Simulation summary

| crystal | space group | method | ΔV/V_0 on Li insertion [%] | average Li intercalation voltage [V] | mean binding energy of lithium atoms occupying interstitial voids [eV per atom] | lithium uptake in atoms per formula unit | energy of the Li-filled structure relative to competing phases [meV per atom] |
|---|---|---|---|---|---|---|---|
| monoclinic Cd2Mn3O8 | C2/m, No. 12 | r2SCAN+U | 5.4 | 2.43 | 2.43 | 1 | 38 |